First-principles data

trigonal ZrHf5O3 [P31m] was studied in HSE (remark: without LO-TO splitting), where its highest phonon wavenumber at q = 0 (without LO–TO splitting) equals 422 cm^-1.
wurtz-kesterite ZnAg2SiS4 was studied in r²SCAN (remark: without LO-TO splitting), where its highest phonon wavenumber at q = 0 (without LO–TO splitting) equals 516 cm^-1.
In2GaPSb2 [P3m1] was studied in GGA-PBEsol (remark: without LO-TO splitting), where its highest phonon wavenumber at q = 0 (without LO–TO splitting) equals 299 cm^-1.
monoclinic AuAgSe4 [P2/c] was studied in r²SCAN (remark: without LO-TO splitting), where its highest phonon wavenumber at q = 0 (without LO–TO splitting) equals 245 cm^-1.
rhombohedral Co3NiBaO8 [R-3m] was studied in r2SCAN+U (remark: without LO-TO splitting), where its highest phonon wavenumber at q = 0 (without LO–TO splitting) equals 641 cm^-1.
Within PBEsol+SOC, hexagonal NbB2 (-0.8% equibiaxial strain in (10-10)) (remark: without LO-TO splitting) is found to have a highest phonon wavenumber at q = 0 (without LO–TO splitting) of 836 cm^-1.
cubic GaLi3 [Fm-3m] (-2.4% equibiaxial strain in (110)) was studied in DFT-LDA (remark: without LO-TO splitting), where its highest phonon wavenumber at q = 0 (without LO–TO splitting) equals 460 cm^-1.
trigonal Be2HgMgTe4 [P3m1] (at the lattice parameters of CdHgBe2Te4) was studied in PET-MAD-S 1.6 (machine-learned potential) (remark: without LO-TO splitting), where its highest phonon wavenumber at q = 0 (without LO–TO splitting) equals 471 cm^-1.
rhombohedral Al4NiLaGe2 [R-3m] (under biaxial strain of +2% in the (0001) plane, other dimensions fixed) was studied in r²SCAN (remark: without LO-TO splitting), where its highest phonon wavenumber at q = 0 (without LO–TO splitting) equals 329 cm^-1.
Within PET-OMat-S (machine-learned potential), monoclinic Cd2Ca3As4 [C2/m] (at the lattice parameters of Ca3Cd2P4) (remark: without LO-TO splitting) is found to have a highest phonon wavenumber at q = 0 (without LO–TO splitting) of 229 cm^-1.
Within HSE12s, tetragonal GaSr2O4 [I4/mmm] (remark: without LO-TO splitting) is found to have a highest phonon wavenumber at q = 0 (without LO–TO splitting) of 607 cm^-1.
monoclinic PdBr2 [C2/c] was studied in r2SCAN+rVV10 (remark: without LO-TO splitting), where its highest phonon wavenumber at q = 0 (without LO–TO splitting) equals 264 cm^-1.
Within HSE, orthorhombic PtO2F [C222_1] (remark: doubtful: it relaxed to a cell whose proportions differ from the given one's by over 8%; without LO-TO splitting) is found to have a highest phonon wavenumber at q = 0 (without LO–TO splitting) of 1130 cm^-1.
CuNb3O8 [P21/c] was studied in r²SCAN (remark: without LO-TO splitting), where its highest phonon wavenumber at q = 0 (without LO–TO splitting) equals 853 cm^-1.
tetragonal RuIrW2 [I4/mmm] was studied in MACE-MPA-0 (machine-learned potential) (remark: without LO-TO splitting), where its highest phonon wavenumber at q = 0 (without LO–TO splitting) equals 170 cm^-1.
Within GGA-PBEsol, monoclinic CuAg2Co2 [C2/m] (remark: without LO-TO splitting) is found to have a highest phonon wavenumber at q = 0 (without LO–TO splitting) of 243 cm^-1.